First-principles data

[r2SCAN with the gap of HSE06, with independent particles] Li₂CaGeO₄ (I4̄2m): highest principal long-wave refractive index = 1.74, energy of the single oscillator that stands for its dispersion = 11.2 eV